Calculations on Mg_Ga–In_Ga in monoclinic Ga2O3 with r2SCAN meta-GGA yield a transition level above valence band (0/-1) of 0.23 eV.